compound & symmetry & functional & remark & result \\
\hline
Cl3 Co1 Cs1 & R$\bar{3}$m, rhombohedral & MACE-MPA-0 (machine-learned potential) & not the ground state & unit-cell volume (hexagonal axes, Z = 9) 1235 Å³ \\
Cl9 K3 W2 & R3, rhombohedral & DFT (r2SCAN) & - & cell volume V (hexagonal axes) 1100 Å³; number of atoms in the cell 42; volume per atom 26.19 Å³ \\
Ca4 Ga1 Sn3 & Pmm2, orthorhombic & DFT (r2SCAN) & - & conventional cell volume 235.0 Å³; number of atoms in the cell 8 \\
Ba2TiSnO6 & Fm-3m & DFT (LDA) & - & unit cell volume 517.1 Å³; number of atoms in the cell 40 \\
B1 Ga1 Na2 O4 & I$\bar{4}$, tetragonal & MACE-MPA-0 (machine-learned potential) & - & cell volume 177.5 Å³; number of atoms in the cell 16 \\
wurtzite CdO & P6$_3$mc, hexagonal & DFT (LDA) & - & unit cell volume (4 atoms) 62.46 Å³ \\
Ag & Fm$\bar{3}$m, cubic & GFN1-xTB (tight binding) & - & conventional cell volume (4 atoms) 75.72 Å³ \\
Mo1 Si1 & Pm$\bar{3}$m, cubic & PET-OMat-S (machine-learned potential) & - & unit cell volume 28.23 Å³; number of formula units Z 1 \\
Ag1 Cu1 Mg1 Y1 & F$\bar{4}$3m, cubic & PET-OMat-S (machine-learned potential) & - & unit-cell volume (16 atoms) 319.9 Å³ \\
Be1 S2 Zn1 & Pmm2, orthorhombic & hybrid DFT (HSE06) & - & unit cell volume 271.4 Å³; number of atoms in the cell 16; volume per atom 16.96 Å³ \\
As1 Bi1 Hg1 Sn1 & R3m, rhombohedral & DFT-PBE & - & unit cell volume (hexagonal axes) 423.3 Å³; number of formula units Z 3 \\
In1 S6 Y3 & R3, rhombohedral & SCAN+rVV10 & - & unit-cell volume (hexagonal axes) 730.4 Å³; number of atoms in the cell 30 \\
PrRhGe2 & Cmcm & DFT (r2SCAN) & - & volume of the unit cell 324.2 Å³; number of formula units Z 4 \\
Al1 Ba3 O6 Sc1 & Cmcm, orthorhombic & DFT (r2SCAN) & - & cell volume (Z = 4) 691.0 Å³ \\
GeSc2Se2Te2 & Imm2 & DFT-PBEsol & - & unit cell volume (14 atoms) 355.1 Å³ \\
Fe1 N2 W1 & P$\bar{6}$m2, hexagonal & DFT (r2SCAN) & - & conventional cell volume (Z = 1) 39.28 Å³ \\
Ca1 Co1 Si3 & I4mm, tetragonal & DFT (r2SCAN) & - & conventional cell volume (Z = 2) 156.9 Å³ \\
Fe2 Mo1 O12 W2 & P$\bar{1}$, triclinic & r²SCAN+U & - & cell volume V (Z = 2) 586.2 Å³; volume per atom 17.24 Å³ \\
Br4 Cs2 Sr1 & Cmce, orthorhombic & DFT (r2SCAN) & - & unit cell volume 1273 Å³; number of atoms in the cell 28 \\
HgSnS2 & R-3m & HISS & - & unit cell volume (hexagonal axes) 536.1 Å³; number of atoms in the cell 24 \\
HgBi2O6 & P42/mnm & DFT (r2SCAN) & - & volume of the unit cell 258.6 Å³; number of atoms in the cell 18 \\
15R-SiC & R3m, rhombohedral & DFT-PBE & - & unit cell volume (hexagonal axes) 314.5 Å³; number of formula units Z 15 \\
C1 Hf1 Nb1 Sn1 & P$\bar{3}$m1, trigonal & DFT (r2SCAN) & - & volume of the unit cell (Z = 2) 132.7 Å³ \\
Zr3Cu3C & Fd-3m & DFT (r2SCAN) & - & unit cell volume 1707 Å³; number of formula units Z 16; volume per atom 15.24 Å³ \\
B1 YSb & - & DFT (LDA) & - & volume of the unit cell 222.1 Å³; number of formula units Z 4 \\
Ag2 Cr2 Mn1 S6 & C2/m, monoclinic & PET-OMat-S (machine-learned potential) & - & volume of the unit cell 455.6 Å³; number of formula units Z 2; volume per atom 20.71 Å³ \\
Hg2 Mg3 S2 Te3 & Cm, monoclinic & DFT (LDA) & - & unit cell volume 566.7 Å³; number of formula units Z 2 \\
Ir2 Mo3 & P4/mmm, tetragonal & SOGGA11 & - & unit cell volume (Z = 2) 150.6 Å³ \\
Mg1 Se3 Sn2 & Immm, orthorhombic & PET-OMat-S (machine-learned potential) & - & cell volume V 309.8 Å³; number of atoms in the cell 12 \\
LaNiZn & C2/m & DFT (r2SCAN) & - & unit cell volume (12 atoms) 238.8 Å³ \\
Co1 Ni2 & Immm, orthorhombic & DFT (r2SCAN) & - & cell volume 63.36 Å³; number of atoms in the cell 6 \\
Al2 Ba2 Ge1 Li2 Mg2 N8 Si1 & P$\bar{4}$, tetragonal & DFT (r2SCAN) & - & volume of the unit cell 906.5 Å³; number of formula units Z 4 \\